anti-Th3P4-type Nd4Sb3
functional: r²SCAN+rVV10
wavelength at the reflectance minimum: 520 nm
reflectivity at the dip: 32 %

Sc3Au2Ga3 (space group P-62m, #189)
functional: r2SCAN
wavelength at the reflectance minimum: 460 nm
reflectivity at the dip: 46 %

ZrCu2P2 (space group P-3m1, #164)
functional: r2SCAN
wavelength at the reflectance minimum: 650 nm
reflectivity at the dip: 43 %

Ru3AlGe2 (space group P4/mmm, #123)
functional: r2SCAN
wavelength at the reflectance minimum: 740 nm
reflectivity at the dip: 30 %

Sc6Rh5Pd (space group Immm)
functional: r2SCAN
wavelength at the reflectance minimum: 430 nm
reflectivity at the dip: 27 %

La2Ru (space group Pnma, #62)
functional: r2SCAN
wavelength at the reflectance minimum: 580 nm
reflectivity at the dip: 52 %

Ca2InSbP (space group P21/m)
functional: r²SCAN+rVV10
wavelength at the reflectance minimum: 460 nm
reflectivity at the dip: 36 %

TlNi2S2 (space group I4/mmm)
functional: r2SCAN
wavelength at the reflectance minimum: 400 nm
reflectivity at the dip: 26 %

V3W2Mo3 (space group Immm, #71)
functional: r2SCAN
wavelength at the reflectance minimum: 400 nm
reflectivity at the dip: 53 %

HfFe3B2 (space group P6/mmm)
functional: r2SCAN
wavelength at the reflectance minimum: 420 nm
reflectivity at the dip: 45 %

GaGe2Bi (space group I-42d)
functional: r²SCAN+rVV10
wavelength at the reflectance minimum: 560 nm
reflectivity at the dip: 41 %

Ac4Rh3 (space group C2/m, #12)
functional: r2SCAN
wavelength at the reflectance minimum: 690 nm
reflectivity at the dip: 48 %

CaLaAgAu (space group F-43m)
functional: r2SCAN
wavelength at the reflectance minimum: 500 nm
reflectivity at the dip: 35 %

Mg3Rh3Sb (space group R-3m, #166)
functional: r2SCAN
wavelength at the reflectance minimum: 700 nm
reflectivity at the dip: 54 %

MgTiCu2 (space group Fm-3m, #225)
functional: r2SCAN
wavelength at the reflectance minimum: 420 nm
reflectivity at the dip: 31 %

ordered Zr0.5Ti0.5As (space group P63mc, #186)
functional: r2SCAN
wavelength at the reflectance minimum: 470 nm
reflectivity at the dip: 41 %